Calculated properties

## Sc₈CTe₃Se₃ (R3̄m, no. 166)
r²SCAN results
elastic tensor component C11: 119 GPa
elastic tensor component C12: 33.9 GPa
elastic tensor component C13: 39.2 GPa
elastic tensor component C33: 115 GPa
elastic tensor component C44: 47.9 GPa
elastic tensor component C14: -13.5 GPa

## LiPdGaO₄ (Imma, no. 74)
r²SCAN results
B0: 133 GPa

## K2Sn2O3 (I213), (100) surface, ending in K4O2 over O, from the bulk band edges
HSE06 results
remark: The ionisation energy lies outside the usual range, so it may be wrong
valence band maximum below the vacuum level: 1.72 eV

## HfCrSi₂C₄ (P3m1, no. 156), on the lattice of HfTaSi2C4
vdW-DF-cx results
magnetization M: 0.25 μ_B/atom

## Ag₃Al₅ (C2/m, no. 12)
r²SCAN results
modulus of elasticity in shear: 30.2 GPa
E: 82.2 GPa
Poisson's coefficient ν: 0.36
ρ_calc: 5.80 g cm⁻³
bulk modulus −V(∂P/∂V): 96.8 GPa
Ranganathan–Ostoja-Starzewski anisotropy index: 1.3

## LaAgAu2 (Fm-3m)
r²SCAN results
⟨V_Bader⟩(La): 20.1 Å^3
⟨V_Bader⟩(Ag): 20.4 Å^3
⟨V_Bader⟩(Au): 25.0 Å^3

## K₂MgSb (Cmcm, no. 63)
r²SCAN results
E_form: -0.39 eV/atom

## Ca₃Ru (Pnma, no. 62)
r²SCAN results
Ca 3d projected DOS at the Fermi level (states/eV per Ca atom): 0.32
Ru 4d projected DOS at the Fermi level (states/eV per Ru atom): 0.64

## Ge₄TeSe₃ (R3m, no. 160)
r²SCAN+rVV10 results
E_hull: 65 meV per atom
cohesive energy per atom: 3.49 eV/atom
ρ_calc: 5.56 g cm⁻³
energy of formation including the spin-orbit interaction: -0.131 eV/atom

## Ca₂YNbO₆ (C2/m, no. 12)
r²SCAN results
elastic tensor component C44: 96.5 GPa
elastic tensor component C55: 83.1 GPa
elastic tensor component C66: 47.0 GPa
elastic tensor component C15: 3.9 GPa
elastic tensor component C25: -13.8 GPa
elastic tensor component C35: -23.6 GPa

## Te4O9 (R-3), Br substituting for Te (6-fold site), 1 in 8
rev-vdW-DF2 results
calculated max. energy gap near EF: 1.786 eV
calculated HOMO-LUMO gap: 0.000 eV

## SrCrO₄ (strontium chromate) (Cmcm, no. 63)
r²SCAN results
mean Bader effective charge QB of Sr: 1.70 e
mean Bader effective charge QB of Cr: 2.19 e
mean Bader effective charge QB of O: -0.97 e

## Na₃AuIn₂ (Fd3̄m, no. 227)
r²SCAN results
minimum gold–indium bond distance d_min: 2.93 Å
minimum sodium–indium bond distance d_min: 3.23 Å

## Hf₃ZrO₈ (I4̄2m, no. 121), Nb incorporated on the Zr sublattice
HSE06 results
300 K emission peak width (FWHM) for capture of a VBM hole by the 0 charge state: 0.71 eV

## PtAu₂ (P3̄m1, no. 164)
r²SCAN results
calculated bandgap energy: 0.00 eV

## Y2B3C2 (Cmmm), neutral B vacancy, site 4j at 0 0.28 0.5, B-rich
r²SCAN results
formation energy E_f: 2.46 eV